DFT results

Calculations on GeClBr [C2/m] with rVV10 (remark: doubtful: it relaxed to a cell whose proportions differ from the given one's by over 8%) yield a cell volume (12 atoms) of 340.5 Å³.
Calculations on MnLaC [P4/nmm] with r²SCAN+rVV10 yield a cell volume of 104.5 Å³ and a number of formula units Z of 2.
With GFN1-xTB (tight binding), we obtain for BAl6P2As5 [Imm2] a cell volume (28 atoms) of 565.3 Å³.
With DFT-r2SCAN, we obtain for MgIn2B2O6 [P-1] a cell volume of 131.4 Å³, a number of formula units Z of 1 and a volume per atom of 11.95 Å³.
Calculations on Pt3NiO6 [Cmmm] with DFT-r2SCAN yield a cell volume of 222.8 Å³ and a number of atoms in the cell of 20.
Calculations on AlGa5 [I4/mcm] with DFT-r2SCAN yield a cell volume of 439.7 Å³ and a number of formula units Z of 4.
With DFT-PBE, we obtain for MnMgF4 [P4/mmm] a cell volume (Z = 1) of 67.22 Å³.
Calculations on NbZrHfN2 [R3m] with DFT-r2SCAN yield a cell volume (hexagonal axes, 15 atoms) of 202.8 Å³.
With r²SCAN0, we obtain for CdMgTeS [Cm] a cell volume (16 atoms) of 453.2 Å³.
With PET-OMat-S (machine-learned potential), we obtain for ZrV2TaSi8 [C222] a cell volume of 343.2 Å³ and a number of atoms in the cell of 24.
With DFT-r2SCAN, we obtain for Al2CuSc [C2/m] a cell volume (8 atoms) of 129.0 Å³.
With DFT-PBEsol, we obtain for Sc2B3N5 [Imm2] a cell volume of 162.7 Å³, a number of atoms in the cell of 20 and a volume per atom of 8.136 Å³.
With r²SCAN+rVV10, we obtain for Co2CaAs2 [I4/mmm] a cell volume of 160.0 Å³, a number of formula units Z of 2 and a volume per atom of 16.00 Å³.
Calculations on C2H6Zn [P21/c] with r²SCAN+rVV10 yield a cell volume (36 atoms) of 330.4 Å³.
Calculations on ZrGe2C3 [Imm2] with DFT-r2SCAN yield a cell volume (12 atoms) of 161.4 Å³ and a volume per atom of 13.45 Å³.
With r²SCAN+rVV10, we obtain for CaAg2Cs3Cl9 [P-3m1] a cell volume (15 atoms) of 420.6 Å³.